Within revTPSS, PbMgSSe (R3m) (at 2 GPa) (remark: doubtful: the gap is so narrow that the bands may be crossed or inverted) is found to have a calculated band-gap energy of 0.09 eV.

Within DFT-r2SCAN, YAlO3 (Pnma) is found to have a specific heat c at T = 300 K of 0.559 J g⁻¹ K⁻¹.

A Ca vacancy defect in calcium fluoride (CaF$_2$) (Fm$\bar{3}$m) was studied in DFT-r2SCAN, where its ε(-/2-) − E$_v$ equals 1.00 eV.

EuMnOS (P6$_3$mc) was studied in r²SCAN shifted to the HSE06 gap, where its calculated absorption onset energy minus bandgap equals 0.08 eV, its direct absorption onset at α = 10 μm⁻¹ equals 1.84 eV, its optical absorption coefficient for vertical transitions at a wavelength of 589 nm equals 39 per μm and its ideal solar cell efficiency for a 0.5 μm thick absorber with direct absorption only equals 26.6 %.

Zn$_2$SnTe$_4$ (I$\bar{4}$) was studied in N12 (remark: doubtful: it includes the strain energy of another functional's geometry), where its ΔE$_f$ equals -0.27 eV per atom.

Within PBEsol, with HSE06's band energies, Sr2SnSe2S2 (Ama2) is found to have a relative contribution of acoustic phonons to the resistivity for conduction electrons, to the nearest 5 per cent of 5 %, an electron momentum relaxation time of 14 fs, an electron mobility μ$_e$ along the most favorable axis, from full electron–phonon matrix elements of 72 cm²/(V s), an abs(S) at n$_e$ = 10¹⁸ cm⁻³ (same model) of 350 uV/K, an electron density-of-states effective mass (HSE06) of 0.39 m_0 and a percentage of hole resistivity due to acoustic phonon scattering (rounded to the nearest 5%) of 5 %.

Nb$_3$VMo (C2/m) was studied in DFT-r2SCAN, where its number of 4d electrons per niobium atom in filled states equals 4.3, its occupied Nb 4d band center relative to the Fermi level equals -1.92 eV, its number of 3d electrons per vanadium atom in filled states equals 3.8, its occupied V 3d band center relative to the Fermi level equals -1.36 eV, its number of 4d electrons per molybdenum atom in filled states equals 5.3 and its occupied Mo 4d band center relative to the Fermi level equals -2.01 eV.

MnGa$_2$WO$_8$ (Cmmm) was studied in r²SCAN+U, where its number of 5d electrons per tungsten atom in filled states equals 2.9, its normalized first moment of the occupied W 5d projected density of states about the VBM equals -4.98 eV, its number of 2p electrons per oxygen atom in filled states equals 4.9 and its normalized first moment of the occupied O 2p projected density of states about the VBM equals -3.04 eV.

Within DFT-PBEsol, Ag$_2$BaNb$_2$O$_7$ (I4/mmm) is found to have a harmonic average of the effective mass of holes over crystal directions of 1.587 m_0.

Rb2ZnO2 (Ibam) was studied in DFT-PBEsol, where its lowest zone-center optical phonon frequency (negative if imaginary) equals 49.53 cm⁻¹, its average high-frequency dielectric constant equals 3.551 and its long-wavelength refractive index n$_∞$ averaged over polarisation directions equals 1.884.

Ti$_2$Nb$_3$Zn$_3$ (Pmmm) was studied in DFT-r2SCAN, where its Drude plasma energy ħΩ_p equals 3.41 eV, its root-mean-square Fermi velocity equals 3.36 ×10⁵ m/s, its bulk resistivity × electron mean free path equals 15.2 ×10⁻¹⁶ Ω m², its lowest free-carrier plasma energy equals 2.65 eV, its highest plasma frequency ω$_p$ in any direction equals 4.10 eV and its product of bulk resistivity and mean free path (ρ$_{0λ}$) along the optimal axis equals 10.3 ×10⁻¹⁶ Ω m².

The (010) surface plane of SrRh$_2$O$_4$ (Pmmn) (terminated by half a plane of Sr, with 2 O beneath, from the bulk band edges) was studied in DFT-HSE06, where its CBM depth below vacuum equals -0.79 eV.

Within r²SCAN+rVV10, Ba2VSe5 (Cm) is found to have an absorption cross section per unit volume of a small sphere in water from 400 to 700 nm of 15 μm²/μm³ and an absorption cross section per unit volume of a small sphere in water from 700 to 1350 nm of 4.7 μm²/μm³.

SrIn$_2$Se$_4$ (Fddd) was studied in r²SCANh, where its mean atomic volume equals 29.7 Å³/atom.

Within DFT-HSE06, YbPd$_2$ (Fd$\bar{3}$m) is found to have a density of states within about 0.2 eV of the Fermi energy of 0.316 states/eV per atom.

Within DFT-r2SCAN, YRh$_2$Sb$_2$ (P4/nmm) is found to have an interband part of Im ε(ω) at a photon energy of 0.5 eV of 51, an interband part of Im ε(ω) at a photon energy of 0.75 eV of 27, an interband part of Im ε(ω) at a photon energy of 1 eV of 25, an interband part of Im ε(ω) at a photon energy of 1.25 eV of 24, an interband part of Im ε(ω) at a photon energy of 1.5 eV of 18 and an interband part of Im ε(ω) at a photon energy of 2 eV of 12.

Within DFT-r2SCAN, BeAs$_2$ (C2/c) is found to have an rms vibrational amplitude of beryllium along a single axis at T = 0 K of 0.066 angstrom and an rms vibrational amplitude of arsenic along a single axis at T = 0 K of 0.039 angstrom.

PdPtS$_2$ (Pmna) was studied in DFT-r2SCAN, where its vib. free energy (50 K) equals 45 meV atom⁻¹, its vib. free energy (100 K) equals 41 meV atom⁻¹, its vib. free energy (200 K) equals 26 meV atom⁻¹, its vib. free energy (298 K) equals 2 meV atom⁻¹, its vib. free energy (600 K) equals -113 meV atom⁻¹ and its vib. free energy (1000 K) equals -323 meV atom⁻¹.

Within DFT-r2SCAN, Hf$_3$Zr$_2$Pt$_3$ (P6$_3$/mcm) is found to have a lightness in the CIE L*a*b* color space of 77, an a* of 2, a b* value of 0.00 and a C*$_{ab}$ of 2.

CaMg$_3$SiN$_4$ (I4$_1$/a) was studied in DFT-r2SCAN, where its bulk modulus equals 129 GPa.

Within r²SCAN with HSE06 band edges, a Dy interstitial in RbDyO$_2$ (R$\bar{3}$m) (remark: further charges may be stable) is found to have a PL band width W(300 K) for hole capture by the +1 state of 0.46 eV.

Within DFT-r2SCAN, the 121Sb Mössbauer spectrum of half-Heusler NbCoSb (F-43m) is found to have an isomer shift at Sb nuclei (InSb standard) of 3.15 mm/s and a Sb quadrupole coupling constant of 0.00 mm/s.

Within DFT-r2SCAN, LaRhPtAl$_5$ (Imm2) is found to have a principal component of the electric field gradient at the lanthanum site of 16.0 ×10²¹ V/m², an asymmetry parameter of the electric field gradient at La of 0.19, a magnitude of C$_Q$(La) of 79.9 MHz, a highest zero-field quadrupole resonance frequency of the La nuclei of 17.1 MHz and a principal component of the electric field gradient at the rhodium site of 0.60 ×10²¹ V/m².

Within DFT-r2SCAN, RuPS (P21/c) (at 600 K) is found to have a percentage ratio of third-order to harmonic forces under classical thermal sampling of 14, a four-phonon scattering as a percentage of all scattering of heat-carrying phonons of 3 and a percent of lattice heat conduction due to interband phonon tunneling of 1.

CrAsTe (P2$_1$3) was studied in DFT-r2SCAN, where its band gap pressure coefficient equals 30.6 meV/GPa, its calculated slope of E$_g$ versus the natural logarithm of volume equals -2.35 eV, its calculated direct-gap volume deformation potential a$_V$ equals -1.88 eV, its logarithmic volume derivative of the magnetic moment equals 0.56 and its K equals 76.8 GPa.

Within PET-OMat-S (machine-learned potential), Sr$_2$AlFeO$_6$ (Fm$\bar{3}$m) (remark: not the ground state) is found to have a Debye temperature from elastic constants of 520.0 K.

CuZn2AlTe4 (I-42m) was studied in DD-PBE0, where its calculated direct band gap equals 1.939 eV.

Within r²SCAN shifted to the HSE06 gap, calcium tungstate (CaWO$_4$) (I4$_1$/amd) is found to have a refractive index n (λ → ∞) of 1.86, an ion-clamped dielectric constant of 3.45, a real part of the complex refractive index at 589 nm of 1.89, a Δn (long-wavelength limit) of 0.083, a Δn at 589 nm of 0.088 and a V$_d$ of 41. In the lab, CaWO4 (I41/a) shows a refractive index of 1.92 (at 430 nm). In the lab, CaWO4 (scheelite, I41/a) shows an electronic permittivity of 3.65 (in the basal plane) and a size of the birefringence of 0.017 (single crystal, natural gem mineral).

Within LAK, L12 Pd$_3$Pb is found to have a calculated band-gap energy of 0.00 eV.

Within r²SCAN+rVV10, Tl$_2$ZrI$_2$Br$_4$ (C2/m) is found to have a distance between the nearest zirconium and bromine atoms of 2.62 angstrom, a distance between the nearest zirconium and iodine atoms of 2.88 angstrom and a distance between the nearest thallium and bromine atoms of 3.41 angstrom.

Within r²SCAN+rVV10, 1L-PtTeS/1L-phosphorene (remark: unreliable, as it has next to no gap) is found to have an interfacial binding energy (E$_b$) of 19.28 meV/Å², an interlayer spacing of 3.241 angstrom and an interface dipole potential step of 0.328 eV.

YFeRuP$_2$ (I$\bar{4}$m2) was studied in DFT-r2SCAN, where its lightness in the CIE L*a*b* color space equals 72, its a* equals 2, its b* value equals 3 and its C*$_{ab}$ equals 4.